Computed values

Task: estimate the r²SCAN result for a neutral Tl monovacancy in LiMg₂Tl (#225) (thallium chemical potential at its upper limit).
Answer: ΔEf without atomic relaxation 1.72 eV

Q: What does r²SCAN+rVV10 give for a neutral Ga monovacancy in CuGaSeTe (#9) (gallium chemical potential at its upper limit)?
A: The ΔEf without atomic relaxation is 2.48 eV.

Task: estimate the r²SCAN result for a neutral O vacancy in monoclinic GaAlO3 (C2/m) (site 4i at 0.5 0 0.24, O-rich).
Answer: ΔEf without atomic relaxation 5.47 eV and ΔM_net 0.0 μB

Q: What does r²SCAN give for a neutral O monovacancy in fergusonite yttrium tantalate (#15) (Wyckoff position 8f (0.24, 0.47, 0.21), in the O-rich limit)?
A: The ΔEf without atomic relaxation is 6.47 eV and the ΔM_net is 0.0 μB.

Task: estimate the r²SCAN+rVV10 result for a neutral Si monovacancy in 1T-silicon ditelluride (silicon chemical potential at its upper limit) (remark: ends as Te on Si's site beside a vacancy of Te).
Answer: ΔEf without atomic relaxation 1.56 eV

Task: estimate the r²SCAN result for a neutral vanadium monovacancy in CrVO4-type indium vanadate (vanadium chemical potential at its upper limit).
Answer: ΔEf without atomic relaxation 16.45 eV and ΔM_net 1 μB

Task: estimate the r²SCAN result for a neutral C monovacancy in CCr₃ (#62) (carbon chemical potential at its upper limit).
Answer: ΔEf without atomic relaxation 2.22 eV and ΔM_net 2.3 μB

Task: estimate the r²SCAN+rVV10 result for a neutral Sc monovacancy in NiAs-type scandium monotelluride (scandium chemical potential at its upper limit).
Answer: ΔEf without atomic relaxation 0.51 eV and ΔM_net 0.0 μB

Task: estimate the r²SCAN result for a neutral La monovacancy in La₂O₆W (#31) (lattice site 2a (0 0.04 0), μ_La at the La-rich limit).
Answer: ΔEf without atomic relaxation 14.43 eV and ΔM_net 1 μB

Task: estimate the r²SCAN result for a neutral S vacancy in BiIrS (P213) (S-rich).
Answer: ΔEf without atomic relaxation 3.77 eV and ΔM_net 0.0 μB

Q: What does r²SCAN give for a neutral O monovacancy in La₄O₇S₃Si₂ (#141) (Wyckoff position 8e at (0, 0.25, 0.14), O-rich limit)?
A: The ΔEf without atomic relaxation is 6.44 eV and the ΔM_net is 0.0 μB.

Q: What does r²SCAN give for a neutral Cu monovacancy in Cu₄ScY₃ (#123) (2h site at (0.5, 0.5, 0.13), Cu-rich conditions)?
A: The ΔEf without atomic relaxation is 1.03 eV and the ΔM_net is 0.0 μB.

Task: estimate the r²SCAN result for a neutral N monovacancy in H-phase AlNTi₂ (nitrogen chemical potential at its upper limit).
Answer: ΔEf without atomic relaxation 5.17 eV and ΔM_net 0.0 μB

Q: What does r²SCAN give for a neutral O vacancy in La4Ga2O9 (P21/c) (site 4e at 0.07 0.75 0.88, O-rich)?
A: The ΔEf without atomic relaxation is 5.39 eV and the ΔM_net is 0.0 μB.

Q: What does r²SCAN+rVV10 give for a neutral Zn monovacancy in HgMg₂Se₅Zn₂ (#119) (zinc chemical potential at its upper limit)?
A: The ΔEf without atomic relaxation is 3.89 eV and the ΔM_net is 0.0 μB.

Q: What does r²SCAN give for a neutral P monovacancy in AlPSZn (#160) (phosphorus chemical potential at its upper limit)?
A: The ΔEf without atomic relaxation is 5.21 eV and the ΔM_net is 1 μB.